r²SCAN+rVV10 predicts that Cs5GeAs3 (space group Pnma) has a constant-volume heat capacity (Cv, 50 K) of 144.9 J/(mol K), a constant-volume heat capacity (Cv, 100 K) of 191.7 J/(mol K), a constant-volume heat capacity (Cv, 200 K) of 214.2 J/(mol K), a constant-volume heat capacity (Cv, 298 K) of 219.6 J/(mol K), a constant-volume heat capacity (Cv, 600 K) of 223.2 J/(mol K) and a constant-volume heat capacity (Cv, 1000 K) of 224.1 J/(mol K).
r2SCAN meta-GGA predicts that tetragonal Mn6FeCo (space group P4/mmm) has a constant-volume heat capacity (Cv, 50 K) of 31.2 J/(mol K), a constant-volume heat capacity (Cv, 100 K) of 107.2 J/(mol K), a constant-volume heat capacity (Cv, 200 K) of 168.0 J/(mol K), a constant-volume heat capacity (Cv, 298 K) of 184.0 J/(mol K), a constant-volume heat capacity (Cv, 600 K) of 196.0 J/(mol K) and a constant-volume heat capacity (Cv, 1000 K) of 198.4 J/(mol K).
r²SCAN+rVV10 predicts that orthorhombic La5IrSb2 (space group Pnma) has a distance to the convex hull of 0.0 meV per atom, a cohesive energy per atom of 5.37 eV per atom, a D(E_F) of 0.70 per eV per atom, a bare Sommerfeld coefficient of 13.28 mJ/(mol K²), a ρ of 7.56 g/cm3 and a formation energy with SOC of -1.081 eV per atom.
r2SCAN meta-GGA gives orthorhombic Sc3GaO (space group Cmcm) a distance to the convex hull of 0.0 meV per atom, a cohesive energy per atom of 5.20 eV per atom, a D(E_F) of 0.63 per eV per atom, a bare Sommerfeld coefficient of 7.50 mJ/(mol K²) and a ρ of 4.40 g/cm3.
r2SCAN meta-GGA predicts that Y4SiPSe2 (space group P2/m) has a distance to the convex hull of 0.0 meV per atom, a cohesive energy per atom of 5.50 eV per atom, a D(E_F) of 0.22 per eV per atom, a bare Sommerfeld coefficient of 4.24 mJ/(mol K²) and a ρ of 4.92 g/cm3.
r2SCAN meta-GGA gives rhombohedral AgCu3Cr8Se16 (space group R3m) a distance to the convex hull of 4 meV per atom, a cohesive energy per atom of 3.65 eV per atom, a D(E_F) of 0.34 per eV per atom, a bare Sommerfeld coefficient of 22.1 mJ/(mol K²) and a ρ of 5.75 g/cm3.
r2SCAN meta-GGA predicts that GaAl3PSb3 (space group Pm) has a lowest zone-center optical phonon frequency (negative if imaginary) of 62.83 cm-1, a mean coefficient of linear thermal expansion at room temperature of 5.195 ×10⁻⁶ K⁻¹, a heat-capacity-weighted average of the mode Grüneisen parameters at room temperature of 0.689, a C_p at room temperature of 180.88 J/(mol K) and an entropy at 298.15 K of 243.28 J/(mol K).
r2SCAN meta-GGA gives orthorhombic Al3PAs2 (space group Imm2) a lowest zone-center optical phonon frequency (negative if imaginary) of 104.2 cm-1, a mean coefficient of linear thermal expansion at room temperature of 4.001 ×10⁻⁶ K⁻¹, a heat-capacity-weighted average of the mode Grüneisen parameters at room temperature of 0.603, a C_p at room temperature of 129.00 J/(mol K) and an entropy at 298.15 K of 146.28 J/(mol K).
r2SCAN meta-GGA gives tetragonal Sc2CuAl (space group P4/mmm) a distance to the convex hull of 13 meV per atom, a cohesive energy per atom of 4.27 eV per atom, a D(E_F) of 0.63 per eV per atom, a bare Sommerfeld coefficient of 5.88 mJ/(mol K²) and a ρ of 4.11 g/cm3.
r2SCAN meta-GGA gives tetragonal Nb5S4 (space group I4/m) a distance to the convex hull of 12 meV per atom, a cohesive energy per atom of 5.91 eV per atom, a D(E_F) of 0.53 per eV per atom, a bare Sommerfeld coefficient of 11.34 mJ/(mol K²) and a ρ of 6.33 g/cm3.
r2SCAN meta-GGA gives hexagonal ErMgAg (space group P-62m) a distance to the convex hull of 0.0 meV per atom, a D(E_F) of 0.76 per eV per atom, a bare Sommerfeld coefficient of 5.37 mJ/(mol K²) and a ρ of 7.28 g/cm3.
PBEsol+DMFT gives TiAuAl (space group P-62m) an electronic specific heat coefficient of 11.052 mJ/(mol K²).